DFT results

rhombohedral Bi (01-12)/cubic AlSb (110) by r2SCAN+rVV10 (remark: this method failed a lab check: work of separation) => interface separation energy 0.487 J m⁻²
cubic CdSe (110)/cubic ScNiSb (110) by r2SCAN+rVV10 => interface separation energy 1.67 J m⁻², shortest interfacial contact distance 2.46 Å, interface dipole Δ 0.36 eV
trirutile MgTa2O6 (100)/P-AuBr (001) by r2SCAN+rVV10 => interface separation energy 0.178 J m⁻², shortest interfacial contact distance 2.89 Å, interface dipole Δ 0.0902 eV
cubic PbSe (100)/cubic ErAuSn (100) by r2SCAN+rVV10 => interface separation energy 0.81 J m⁻², shortest interfacial contact distance 2.66 Å
hexagonal SrAg5 (0001)/cubic ZnGa2O4 (111) by r2SCAN+rVV10 (remark: this method failed a lab check: work of separation) => interface separation energy 2.63 J m⁻²
trigonal BaMg2Bi2 (0001)/tetragonal Ba2ZrO4 (001) by r2SCAN+rVV10 => interface separation energy 1.14 J m⁻², shortest interfacial contact distance 1.96 Å, interface dipole Δ 3.04 eV
hexagonal WC (10-11)/hexagonal LaZn5 (10-10) by r2SCAN+rVV10 => interface separation energy 3.13 J m⁻², shortest interfacial contact distance 1.98 Å, contact potential 0.0325 eV
orthorhombic GeSe (100)/tetragonal Ca4Sb2O (001) by r2SCAN+rVV10 => interface separation energy 0.68 J m⁻², shortest interfacial contact distance 2.90 Å, interface dipole Δ 0.58 eV
cubic SrS (100)/cuprite Cu2O (111) by r2SCAN+rVV10 => interface separation energy 1.19 J m⁻², shortest interfacial contact distance 2.20 Å, interface dipole Δ -1.55 eV
L10 NbIr (101)/hexagonal Mg (10-11), fit 2 by r2SCAN+rVV10 => interface separation energy 2.67 J m⁻², shortest interfacial contact distance 2.58 Å, contact potential 0.450 eV
P6422 TaSi2(0001) on P4/mmm FePt(101) by r2SCAN+rVV10 => interface separation energy 4.35 J m⁻², shortest interfacial contact distance 2.35 Å, contact potential -0.59 eV
cubic SrTiO3 (110)/orthorhombic La2TiO5 (001) by r2SCAN+rVV10 => interface separation energy 1.60 J m⁻², shortest interfacial contact distance 1.92 Å, interface dipole Δ 1.63 eV
tetragonal TiAl (001)/cubic TiN (100), fit 2 by r2SCAN+rVV10 => interface separation energy 3.00 J m⁻², shortest interfacial contact distance 2.06 Å, contact potential 1.87 eV
cubic SrPd2 (110)/cubic Sc3InN (110) by r2SCAN+rVV10 => interface separation energy 2.59 J m⁻², shortest interfacial contact distance 2.61 Å, contact potential 0.98 eV
I4/mcm CuAl2(101) on Fm-3m RbF(100) by r2SCAN+rVV10 (remark: this method failed a lab check: work of separation) => interface separation energy 0.542 J m⁻²
NiAl (110) on Sn-terminated SrSnO3 (010) (orthorhombic perovskite type) by r2SCAN+rVV10 (remark: this method failed its lab check) => work of interfacial separation per unit area 2.09 J m⁻², work of adhesion (capped at twice the metal surface energy) 2.09 J m⁻², Young's contact angle 87 deg
orthorhombic La2TiO5 (001)/tetragonal CuGaSe2 (110) by r2SCAN+rVV10 => interface separation energy 1.17 J m⁻², shortest interfacial contact distance 1.83 Å, interface dipole Δ -2.03 eV
cubic Mo3Ga (100)/tetragonal PtS (101) by r2SCAN+rVV10 (remark: this method failed a lab check: work of separation) => interface separation energy 2.79 J m⁻²
face-centered cubic Ag (100)/monoclinic TaSb2 (20-1) by r2SCAN+rVV10 => interface separation energy 1.57 J m⁻², shortest interfacial contact distance 2.66 Å, contact potential -0.588 eV
Zn (0001) on Hf-terminated SrHfO3 (101) (orthorhombic perovskite type) by r2SCAN+rVV10 (remark: this method failed a lab check: a work of adhesion's change between two substrates) => work of interfacial separation per unit area 0.850 J m⁻², work of adhesion (capped at twice the metal surface energy) 0.851 J m⁻², Young's contact angle 61.7 deg
Pmn21 AgCu2PS4(010) on Pnma BaH2(100) by r2SCAN+rVV10 => interface separation energy 0.91 J m⁻², shortest interfacial contact distance 1.59 Å, interface dipole Δ 1.10 eV
orthorhombic CrB (010)/monoclinic As2Se3 (010) by r2SCAN+rVV10 (remark: this method failed a lab check: work of separation) => interface separation energy 1.99 J m⁻²
P6222 NbGe2(10-10) on P21/c La2SiO5(100) by r2SCAN+rVV10 (remark: this method failed a lab check: work of separation) => interface separation energy 1.23 J m⁻²
hexagonal Re (10-10)/α-B6O (10-11) by r2SCAN+rVV10 (remark: this method failed a lab check: work of separation) => interface separation energy 3.94 J m⁻²
SiO2 (001) (I-42d)/monoclinic BiVO4 (010), fit 2 by r2SCAN+rVV10 => interface separation energy 2.25 J m⁻², shortest interfacial contact distance 1.67 Å, interface dipole Δ 1.22 eV
cubic ScAl3 (100)/hexagonal PtSn (10-10) by r2SCAN+rVV10 => interface separation energy 2.21 J m⁻², shortest interfacial contact distance 2.44 Å, contact potential -0.10 eV
rock-salt NdN (100)/hexagonal CaP (10-10) by r2SCAN+rVV10 => interface separation energy 1.08 J m⁻², shortest interfacial contact distance 2.56 Å, interface dipole Δ -0.24 eV
B2 PrMg (100)/stannite Ag2ZnSnS4 (001) by r2SCAN+rVV10 (remark: this method failed a lab check: work of separation) => interface separation energy 3.17 J m⁻²
cubic YSe (100)/cubic GaP (100) by r2SCAN+rVV10 (remark: this method failed a lab check: work of separation) => interface separation energy 1.27 J m⁻²
F-43m GaP(110) on Fm-3m NaF(100) by r2SCAN+rVV10 => interface separation energy 0.268 J m⁻², shortest interfacial contact distance 1.97 Å, interface dipole Δ 1.86 eV
cubic HfRu (100)/orthorhombic Cu3Sn (001) by r2SCAN+rVV10 => interface separation energy 3.52 J m⁻², shortest interfacial contact distance 2.54 Å, contact potential -0.68 eV
α-Ta (110)/orthorhombic Cu2SnTe3 (010) by r2SCAN+rVV10 => interface separation energy 2.33 J m⁻², shortest interfacial contact distance 2.61 Å, contact potential 0.45 eV